Computed values

TiSiTe [P4/nmm]
functional: GGA-PBEsol
electrical resistivity due to phonon scattering at 300 K along the least resistive direction, with spin-orbit interaction: 22.81 μΩ-cm
anisotropy of the resistivity tensor (largest/smallest eigenvalue) with spin-orbit effects: 6.68
electrical resistivity due to phonon scattering at 77 K in the Ziman approximation, with spin-orbit interaction: 3.51 μΩ-cm
temperature coefficient of resistivity (TCR) due to electron-phonon scattering at 300 K, including spin-orbit interaction: 0.401 % per K
Drude scattering time τ at 300 K (with SOC): 46.4 fs
Drude plasma frequency ωp from PBEsol with SOC: 1.82 eV